{"compound": "ordered SiSe1.5S0.5", "space_group": "Cm", "system": "Al dopant on a Si site (AlSi), in the growth environment that most promotes this defect", "method": "r²SCAN+rVV10 with HSE06 band edges", "remark": "further charges may be stable", "E_f(q = 0, EF = E_VBM) [eV]": 0.75, "E_f(q = -1, EF = E_VBM) [eV]": 1.73}
{"compound": "Sb17S27", "space_group": "P1", "system": "(010) slab, Sb (out of Sb3S3) termination above 3 S (out of 4 S) and Sb and, on the other side, S (out of 4 S) termination above Sb2S3 (out of Sb3S3) and Sb", "method": "r²SCAN+rVV10", "γ_avg [J/m²]": 0.32, "average of the principal surface stresses (mean of both faces, tension positive) [N/m]": -0.1}
{"compound": "R3m Sb2TeSe2(0001) on Fm-3m SrO(100)", "method": "r²SCAN+rVV10 with HSE06 band edges", "conduction band offset (Sb2TeSe2 relative to SrO) [eV]": -3.97}
{"compound": "Na2AgPdCl6", "space_group": "P1", "method": "r2SCAN", "ΔEf [eV/atom]": -1.21}
{"compound": "Ca2CdZnSe2S2", "space_group": "Pmm2", "system": "1 + 1 superlattice", "method": "SOGGA", "ΔEf [eV/atom]": -1.11}
{"compound": "sodium tricyanomelaminate trihydrate", "space_group": "P-62c", "method": "r²SCAN+rVV10", "energy offset between the first and second valence bands [eV]": 0.01}
{"compound": "tantalum(110) bonded to tetragonal zirconia-type hafnium oxide (001)", "method": "r²SCAN+rVV10", "remark": "this method failed a lab check: a work of adhesion's change between two substrates", "ideal work of separation [J/m²]": 2.42, "adhesion energy Wad (capped at twice the metal's surface energy) [J/m²]": 2.42, "contact angle [°]": 98.9}
{"compound": "RbCdInBr6", "space_group": "P312", "method": "r²SCAN+D3(BJ)-ATM", "lowest Γ-point phonon frequency excluding acoustic modes (imaginary reported as negative) [cm^-1]": 34.21, "average high-frequency dielectric constant": 3.092, "orientationally averaged refractive index in the long-wavelength limit": 1.758, "birefringence Δn (ne − no)": -0.136}
{"compound": "B0.75Al0.25N", "space_group": "P63/mmc", "system": "random mixed crystal", "method": "HSE06", "remark": "The cell didn't keep the structure that is given, since its atoms moved up to 1.1 Å from their sites, so its values are those of a distorted form", "calculated band gap including spin-orbit coupling [eV]": 3.92}
{"compound": "Cu3Au", "space_group": "Pmmn", "method": "r2SCAN", "3d orbital population per Cu atom (occupied states)": 9.8, "centroid of the occupied Cu 3d PDOS (EF = 0) [eV]": -2.71, "5d orbital population per Au atom (occupied states)": 9.7, "centroid of the occupied Au 5d PDOS (EF = 0) [eV]": -5.15}
{"compound": "RbInThCl6", "space_group": "P-31c", "method": "r²SCAN+rVV10", "5f orbital population per Th atom (occupied states)": 0.6, "VBM-referenced center of mass of the occupied Th 5f partial DOS [eV]": -2.14, "3p orbital population per Cl atom (occupied states)": 5.4, "VBM-referenced center of mass of the occupied Cl 3p partial DOS [eV]": -2.40}
{"compound": "L21 PrAg2In", "method": "r2SCAN", "DOS(EF) [per eV per atom]": 0.32}
{"compound": "Ba2BiSbO6", "space_group": "Fm-3m", "method": "r2SCAN", "energy above hull (E_hull) [meV/atom]": 7, "cohesion energy [eV/atom]": 4.82, "mass per unit volume [g/cm^3]": 7.38, "SOC-corrected formation energy [eV/atom]": -2.172}
{"compound": "AgHg2BSe4", "space_group": "I-4", "method": "r²SCAN+rVV10", "remark": "without spin-orbit coupling", "calculated bandgap energy [eV]": 0.10}
{"compound": "C14H16NiO2P2Se4", "space_group": "P-1", "method": "r²SCAN+rVV10", "⟨V_Bader⟩(Ni) [Å³]": 15.3, "⟨V_Bader⟩(H) [Å³]": 6.5, "⟨V_Bader⟩(C) [Å³]": 11.1, "⟨V_Bader⟩(P) [Å³]": 9.5, "⟨V_Bader⟩(O) [Å³]": 15.3, "⟨V_Bader⟩(Se) [Å³]": 33.6}
{"compound": "pyrite-type platinum diarsenide (110) on a cubic cadmium sulfide (110) substrate, coincidence cell 2", "method": "r²SCAN+rVV10", "ideal work of separation [J/m²]": 1.16, "shortest distance across the interface [Å]": 2.46, "interfacial dipole energy [eV]": 0.130}